First-principles data

Task: estimate the DFT-r2SCAN result for ReCo5 in Pmmn, orthorhombic.
Answer: volume per atom 11 Å3/atom

Q: What does DFT-HSE06 give for SrY2RhO6 in P2_1/c, monoclinic?
A: The calculated smallest direct gap is 1.87 eV.

Task: estimate the DFT-r2SCAN result for CaSnTeO6 in P312, trigonal (for T = 300 K).
Answer: κ_L 10 W/mK, monoisotopic lattice thermal conductivity 10 W/mK, phonon thermal conductivity for a grain size of 100 nm 6.4 W/mK, thermal diffusivity of the lattice 4.5 mm²/s, isochoric heat capacity per unit volume 2.27 MJ/(m³ K) and heat-capacity-weighted phonon–phonon linewidth in per cent of frequency 0.92

Task: estimate the r2SCAN with spin–orbit coupling result for Ag2SiS3 in Cc, monoclinic.
Answer: SOC-induced valence-band spin splitting 28 meV and conduction-band spin splitting 0.00 meV

Task: estimate the HSE06 with spin–orbit coupling result for holes in half-Heusler TaRuSb.
Answer: Seebeck coefficient α for a doping density of 1e+18/cm³ at 300 K 577 uV/K, Seebeck coefficient α for a doping density of 1e+19/cm³ at 300 K 380 uV/K, Seebeck coefficient α for a doping density of 1e+20/cm³ at 300 K 198 uV/K and Seebeck coefficient α for a doping density of 1e+21/cm³ at 300 K 77 uV/K

Task: estimate the DFT-r2SCAN result for La3CoIn3Ge2 in P-62m, hexagonal (remark: metallic, and in good metals electrons carry most of the heat).
Answer: Pugh's ratio B/G 1.54, longitudinal elastic wave velocity (v_l) 4.20 km s⁻¹, transverse sound velocity 2.48 km s⁻¹, Debye sound velocity v_D 2.74 km s⁻¹, Debye temperature θ_D 281 K and theoretical minimum κ_L 0.60 W/mK

Task: estimate the r2SCAN+U result for MnTi2GeO6 in P1, triclinic.
Answer: total magnetic moment per atom 0.3 Bohr magnetons per atom

Q: What does r2SCAN+U give for FeSb2O6 in P4_2/mnm, tetragonal?
A: The average vibrational frequency of the iron atoms is 225 cm^-1, the average vibrational frequency of the antimony atoms is 238 cm^-1 and the average vibrational frequency of the oxygen atoms is 468 cm^-1.

Task: estimate the DFT-HSE06 result for C19H16O in Cc, monoclinic.
Answer: calculated energy gap 3.1 eV

Task: estimate the DFT-HSE06 result for Nb2RuCu in P4/mmm, tetragonal.
Answer: electronic DOS in a window of about ±0.2 eV centered on the Fermi energy 0.659 states/eV per atom, mean carrier speed at the Fermi energy 5.571 10⁵ m/s, modulus of rigidity (Hill average) 62.83 GPa, Young's modulus E in the Hill approximation 171.7 GPa, second-order elastic constant C11 245.1 GPa and second-order elastic constant C12 193.0 GPa

Q: What does DFT (LDA) give for TiFeIrZn in F-43m, cubic?
A: The formation energy from the elements is -0.5 eV atom⁻¹.

In the lab, V2O5 (Pmmn) shows a formation enthalpy of -1552.4 kJ/mol.
Q: What does r2SCAN+U give for V2O5 in Imm2?
A: The formation energy from the elements is -2.3 eV atom⁻¹.

Q: What does DFT-PBEsol give for Ta substituting for Y in Ca4Y3ScTe8 in R-3m (1 in 6)?
A: The electronic DOS in a window of about ±0.4 eV centered on the Fermi energy is 0.400 states/eV per atom.

Q: What does DFT-r2SCAN give for Pd7SnP2 in I4/mmm, tetragonal?
A: The unscreened Drude plasma frequency ħω_p is 4.39 eV, the minimum unscreened ħω_p over polarizations is 3.43 eV, the lowest plasmon energy is 16.19 eV, the LSPR quality factor −ε′/ε″ (λ = 633 nm) is 0.32, the solar-weighted absorptance of an optically thick sample is 40 % and the VLT (10 nm film) is 29 %.

Task: estimate the r2SCAN+U shifted to the HSE06 gap result for Fr2NaCeBr6 in Fm-3m, cubic.
Answer: zero-frequency electronic refractive index 1.65, electronic contribution to the dielectric constant 2.71, real refractive index (589 nm) 1.66, reciprocal dispersive power 52, direct absorption edge (α = 1 μm⁻¹) 6.13 eV and calculated absorption edge offset above E_g 1.32 eV

Task: estimate the r2SCAN+rVV10 result for Sr2ZrTe4 in Pbam.
Answer: energy above the convex hull 88 meV/atom, cohesive energy 4.37 eV atom⁻¹, crystal density 5.28 g cm⁻³ and formation energy per atom including spin-orbit coupling -1.523 eV atom⁻¹

Task: estimate the DFT-r2SCAN result for BaBeNpN3 in P-1, triclinic.
Answer: spontaneous magnetization 0.24 T

Task: estimate the LAK result for SrMoSe4 in I41/amd.
Answer: hole conductivity effective mass (directional harmonic mean) 1.619 m₀

Task: estimate the DFT-HSE06 result for Ag5ScF8 in C2.
Answer: calculated smallest direct gap 2.85 eV and calculated band gap with SOC 2.72 eV

Q: What does DFT-HSE06 give for chalcopyrite MgGeP2?
A: The volume per atom is 22 Å3/atom.

Task: estimate the rev-vdW-DF2 result for VSn2TaTe7Se in Pm (at 2 GPa).
Answer: electronic DOS in a window of about ±0.4 eV centered on the Fermi energy 0.524 states/eV per atom

Q: What does r2SCAN+rVV10 give for amorphous SiN:H (40 at.% Si, 50 at.% N and 10 at.% H, 2.869 g/cm3) (remark: a learned potential made the glass; this method failed its lab check; its conductivities tend to be low)?
A: The AF thermal conductivity at 600 K is 1.72 W/mK.

Q: What does DFT-r2SCAN give for La2Mg3Co2 in C2/m, monoclinic?
A: The average La Bader charge is 1.09 e, the average Mg Bader charge is 0.63 e and the average Co Bader charge is -2.03 e.

Q: What does r2SCAN+rVV10 give for BaMg2P2 in P-3m1, trigonal?
A: The r2SCAN Boltzmann-transport lattice thermal conductivity κ_l along the best-conducting direction at 300 K is 7.45 W/mK.